Simulation summary

crystal, space group, method, calculated least direct gap [eV], quasiparticle weight at valence top, quasiparticle weight at conduction bottom
Ca2Ag3RuO6, C2/m, GW (G0W0 from r2SCAN), 1.62, 0.70, 0.69